crystal & space group & functional & result \\
\hline
AgCu & P4/mmm, no. 123 & SevenNet-l3i5 (machine-learned potential) & unit cell volume (Z = 1) 29.99 Å³; volume per atom 15.00 Å³ \\
ordered Cd₀.₅Zn₀.₅S & Amm2, no. 38 & r2SCAN meta-GGA & unit cell volume (8 atoms) 158.9 Å³; volume per atom 19.87 Å³ \\
Pb₃SeTe₂ & P-3m1, no. 164 & rev-vdW-DF2 & conventional cell volume 196.4 Å³; number of formula units Z 1 \\
NiSe₆IBr & P1, no. 1 & DFT-LDA & unit cell volume (9 atoms) 217.1 Å³ \\
W₃MoGe₂Si₆ & Pm, no. 6 & DFT (PBEsol) & unit-cell volume 165.2 Å³; number of formula units Z 1 \\
Sc2CrN3 & C2/m & optPBE-vdW & volume of the unit cell 128.5 Å³; number of formula units Z 2; volume per atom 10.71 Å³ \\
CdIn2Se4 & I-42m & MACE-MPA-0 (machine-learned potential) & unit cell volume 428.1 Å³; number of formula units Z 2; volume per atom 30.58 Å³ \\
wurtzite-stannite Cu₂HgGeS₄ & Pmn2₁, no. 31 & r2SCAN meta-GGA & volume of the conventional unit cell 318.6 Å³; number of atoms in the cell 16; volume per atom 19.91 Å³ \\